First-principles data

* Y-Pt-Al compound Y₂PtAl₃ (#166): r²SCAN atomic volume 19.3 Å³ per atom
* lithium thorium chloride Li₂ThCl₈ (#12): r2SCAN+rVV10 hole DOS mass mdh 4.4 m0, effective density of states in the valence band at 300 K 2.3e+20 cm⁻³, splitting of the top two valence bands 0.03 eV
* Ba-Au-Zn compound Ba₃Au₂Zn (#123): r²SCAN formation enthalpy -0.55 eV/atom
* Zr3Sc3Ru2Rh4 (I4/mmm): GGA-PBEsol (remark: without LO-TO splitting) maximum zone-center phonon frequency (no LO-TO splitting) 289 cm^-1